Within WC, Sc$_3$AuIn$_2$ (P4/mmm, no. 123) is found to have a density of states N(E) averaged over approximately E$_F$ ± 0.4 eV of 0.876 states/eV per atom.
Ti$_2$Pd$_2$Au$_2$InAl (P$\bar{4}$m2, no. 115) was studied in HSE06 hybrid DFT, where its density of states N(E) averaged over approximately E$_F$ ± 0.4 eV equals 0.425 states/eV per atom.
A tantalum-on-tungsten substitution (site 1 of 2) in NbW$_2$MoS$_8$ (P1, no. 1) (1 in 6) was studied in r²SCAN+rVV10, where its density of states N(E) averaged over approximately E$_F$ ± 0.4 eV equals 0.310 states/eV per atom.
Within rev-vdW-DF2, HfTaPt$_2$S$_8$ (P2/m, no. 10) is found to have a density of states N(E) averaged over approximately E$_F$ ± 0.4 eV of 0.382 states/eV per atom.
A zirconium-on-palladium substitution (site 2 of 3) in palladium monoselenide (P4$_2$/m, no. 84) (1 in 16) was studied in SCAN+rVV10, where its density of states N(E) averaged over approximately E$_F$ ± 0.4 eV equals 0.243 states/eV per atom.
Within r²SCAN+rVV10, TiCu$_2$Pd (P4/mmm, no. 123) is found to have a density of states N(E) averaged over approximately E$_F$ ± 0.4 eV of 0.944 states/eV per atom, a spin polarisation near the Fermi level of 34.10 % and a largest single-site spin moment (m$_{max}$) of 0.954 μB.
Ni$_4$CuIn (F$\bar{4}$3m, no. 216) was studied in HSE06 hybrid DFT (remark: not the ground state; doubtful), where its density of states N(E) averaged over approximately E$_F$ ± 0.4 eV equals 0.609 states/eV per atom.
Ti$_2$NbCo$_4$Ge$_4$ (Immm, no. 71) was studied in r2SCAN meta-GGA, where its density of states N(E) averaged over approximately E$_F$ ± 0.4 eV equals 0.676 states/eV per atom.
Within DFT (PBEsol), La$_2$SbTe$_3$ (P4/nmm, no. 129) (remark: doubtful) is found to have a density of states N(E) averaged over approximately E$_F$ ± 0.4 eV of 0.260 states/eV per atom.
Within HISS, MnB4 (Pnnm) is found to have a density of states N(E) averaged over approximately E$_F$ ± 0.4 eV of 0.053 states/eV per atom, a spin polarisation near the Fermi level of -15.05 % and a largest single-site spin moment (m$_{max}$) of 0.792 μB.
Within rVV10, an indium-on-aluminum substitution in UPtAl (P$\bar{6}$2m, no. 189) (1 in 9) is found to have a density of states N(E) averaged over approximately E$_F$ ± 0.4 eV of 1.605 states/eV per atom, a spin polarisation near the Fermi level of 62.56 %, a total spin magnetic moment of the cell of 18.41 μB and a largest single-site spin moment (m$_{max}$) of 1.844 μB.
Ba$_2$Zn$_4$AlGaSn$_2$ (Amm2, no. 38) was studied in DFT-LDA, where its density of states N(E) averaged over approximately E$_F$ ± 0.4 eV equals 0.351 states/eV per atom.